DFT results

Q: What does r2SCAN with HSE06's opening give for the amorphous-SiO2/mostly crystalline HfO2 interface with an oxide layer of Ga and Y in a 50:50 ratio (remark: a learned potential made the glass)?
A: The theoretical E_g(slab) is 5.002 eV.

Q: What does r2SCAN with HSE06's opening give for amorphous SiO2/largely crystalline HfO2 with an oxide layer of 75% Po and 25% Dy (remark: a learned potential made the glass; 4f levels left out)?
A: The theoretical E_g(slab) is 3.789 eV.

Q: What does r2SCAN with HSE06's opening give for the amorphous-SiO2/mostly crystalline HfO2 interface with an oxide layer of Al and Hg in a 75:25 ratio (remark: a learned potential made the glass)?
A: The theoretical E_g(slab) is 3.645 eV.